Compound & Symmetry & Case & experimental value & Method & Remark & Result \\
\hline
C4H6N2O & No. 43 & - & - & HSE06 & - & theoretical minimum direct energy gap 5.09 eV; theoretical band-gap energy (incl. SOC) 5.09 eV \\
AgCNH2S2 & No. 122 & CB electrons & - & r2SCAN + SOC & - & S at carrier concentration 1e+18 cm⁻³ and T = 900 K -656 μV/K; S at carrier concentration 1e+19 cm⁻³ and T = 900 K -458 μV/K; S at carrier concentration 1e+20 cm⁻³ and T = 900 K -263 μV/K; S at carrier concentration 1e+21 cm⁻³ and T = 900 K -84 μV/K \\
ZnBe3Se4 & P-43m & - & - & r²SCAN & - & dimensionless Fröhlich coupling strength for electrons 0.538; electron-polaron binding energy Eb 29 meV; conduction-band polaron mass 0.47 m0; hole Fröhlich coupling constant 0.689; stabilisation energy of the hole polaron 38 meV; h⁺ polaron eff. mass 0.81 m0 \\
TiZn & P4/mmm & - & - & r²SCAN & - & magnetic ordering temperature in the mean-field approximation 354 K; paramagnetic Curie–Weiss temperature 271 K; magnon band width 433 meV \\
SnSbS2Cl & No. 11 & - & - & r2SCAN+rVV10 & - & atomic volume 27 Å3/atom \\
Ba2Ca3InAl5 & No. 187 & - & - & r²SCAN & - & n(Ba 5p) per atom summed over filled states 6.0; centre of gravity of the occupied Ba 5p states with respect to the Fermi energy -13.95 eV; n(In 5s) per atom summed over filled states 1.6; centre of gravity of the occupied In 5s states with respect to the Fermi energy -4.87 eV; n(In 5p) per atom summed over filled states 3.4; centre of gravity of the occupied In 5p states with respect to the Fermi energy -0.67 eV \\
CsNpSnSe3 & No. 11 & - & - & HSE06 & - & theoretical bandgap 1.2 eV \\
α-Al2O3 & No. 167 & carbon–titanium complex (CAl–TiAl) & - & r²SCAN & C_Al–Ti_Al(0) has rearranged away from the named sites & metastable (+/0) defect level above the top of the valence band 2.95 eV \\
BaGe2P2 & P42mc & O on P's site, in the growth that favours it most & - & r2SCAN with HSE06 band edges & - & defect formation energy of the +1 charge state for EF at the valence band edge 1.43 eV; defect formation energy of the 0 charge state for EF at the valence band edge 2.62 eV; defect formation energy of the -1 charge state for EF at the valence band edge 3.22 eV \\
C14H14N2Na2O5 & Pc & - & - & r2SCAN+rVV10 & - & energy above the convex hull 117 meV atom⁻¹; energy of cohesion 4.99 eV/atom; mass per unit volume 1.68 g/cc \\
Rb2AuI8 & No. 12 & - & - & r2SCAN+rVV10 & - & minimum gold–iodine bond distance d_min 2.64 Å; dNN(I–I) 2.79 Å; minimum rubidium–iodine bond distance d_min 3.67 Å \\
Al10Si2O19 & No. 36 & - & Al5SiO9.5 (alloy, mullite, Pbam): bulk modulus = 169.4 GPa (single crystal, 298 K, derived from single-crystal elastic constants, Brillouin spectroscopy) & r²SCAN & - & band gap pressure coefficient 56.9 meV/GPa; theoretical volume deformation potential of the band gap aV -9.10 eV; theoretical rate of change of the minimum vertical gap with the natural logarithm of volume -8.93 eV; bulk modulus under hydrostatic loading 160 GPa \\